DFT results

- a-Si29.3Y9.8O36.6N24.4: r2SCAN+rVV10 (remark: a learned potential made the glass) Cahill-Pohl minimum thermal conductivity at 300 K 1.2 W/(m K), Cahill-Pohl minimum thermal conductivity at high temperature 1.4 W/(m K), longitudinal speed of sound 6.71 km/s, transverse speed of sound 3.69 km/s
- amorphous aluminum silicon potassium oxide (Al0.51Si0.39K0.1O1.595): r2SCAN+rVV10 (remark: a learned potential made the glass) Cahill-Pohl minimum thermal conductivity at 300 K 1.1 W/(m K), Cahill-Pohl minimum thermal conductivity at high temperature 1.3 W/(m K), longitudinal speed of sound 6.25 km/s, transverse speed of sound 3.55 km/s
- amorphous zirconium aluminum yttrium oxide (Zr0.51Al0.3Y0.19O1.755): r2SCAN+rVV10 (remark: a learned potential made the glass) Cahill-Pohl minimum thermal conductivity at 300 K 1.1 W/(m K), Cahill-Pohl minimum thermal conductivity at high temperature 1.3 W/(m K), longitudinal speed of sound 6.33 km/s, transverse speed of sound 3.30 km/s
- amorphous Si37La36Hf27 oxide: r2SCAN+rVV10 (remark: a learned potential made the glass) Cahill-Pohl minimum thermal conductivity at 300 K 0.82 W/(m K), Cahill-Pohl minimum thermal conductivity at high temperature 0.90 W/(m K), longitudinal speed of sound 4.60 km/s, transverse speed of sound 2.40 km/s
- a-Te-Ge-Sb (37 at.% Ge and 14 at.% Sb, balance Te): r2SCAN+rVV10 (remark: a learned potential made the glass; its conductivities tend to be high) Cahill-Pohl minimum thermal conductivity at 300 K 0.29 W/(m K), Cahill-Pohl minimum thermal conductivity at high temperature 0.29 W/(m K), longitudinal speed of sound 2.50 km/s, transverse speed of sound 1.35 km/s
- amorphous tantalum gallium hafnium oxide (Ta0.56Ga0.3Hf0.14O2.13): r2SCAN+rVV10 (remark: a learned potential made the glass) Cahill-Pohl minimum thermal conductivity at 300 K 0.79 W/(m K), Cahill-Pohl minimum thermal conductivity at high temperature 0.85 W/(m K), longitudinal speed of sound 4.11 km/s, transverse speed of sound 2.30 km/s
- a-Hf-Ba-O (cation ratio Hf:Ba = 80:20): r2SCAN+rVV10 (remark: a learned potential made the glass) Cahill-Pohl minimum thermal conductivity at 300 K 0.79 W/(m K), Cahill-Pohl minimum thermal conductivity at high temperature 0.85 W/(m K), longitudinal speed of sound 4.38 km/s, transverse speed of sound 2.28 km/s
- amorphous Si90Zr10 oxynitride with 42% N: r2SCAN+rVV10 (remark: a learned potential made the glass) Cahill-Pohl minimum thermal conductivity at 300 K 1.3 W/(m K), Cahill-Pohl minimum thermal conductivity at high temperature 1.7 W/(m K), longitudinal speed of sound 7.71 km/s, transverse speed of sound 4.39 km/s
- amorphous zinc zirconium indium oxide (Zn0.7Zr0.22In0.08O1.26): r2SCAN+rVV10 (remark: a learned potential made the glass) Cahill-Pohl minimum thermal conductivity at 300 K 0.95 W/(m K), Cahill-Pohl minimum thermal conductivity at high temperature 1.1 W/(m K), longitudinal speed of sound 5.21 km/s, transverse speed of sound 2.55 km/s
- amorphous zinc silicon oxide (Zn0.75Si0.25O1.25): r2SCAN+rVV10 (remark: a learned potential made the glass) Cahill-Pohl minimum thermal conductivity at 300 K 0.98 W/(m K), Cahill-Pohl minimum thermal conductivity at high temperature 1.1 W/(m K), longitudinal speed of sound 5.34 km/s, transverse speed of sound 2.67 km/s
- a-Si23.5Al15O45.5N16: r2SCAN+rVV10 (remark: a learned potential made the glass) Cahill-Pohl minimum thermal conductivity at 300 K 1.4 W/(m K), Cahill-Pohl minimum thermal conductivity at high temperature 1.8 W/(m K), longitudinal speed of sound 7.89 km/s, transverse speed of sound 4.49 km/s
- amorphous lead bismuth gallium oxide (Pb0.4Bi0.35Ga0.25O1.3): r2SCAN+rVV10 (remark: a learned potential made the glass) Cahill-Pohl minimum thermal conductivity at 300 K 0.43 W/(m K), Cahill-Pohl minimum thermal conductivity at high temperature 0.44 W/(m K), longitudinal speed of sound 2.62 km/s, transverse speed of sound 1.39 km/s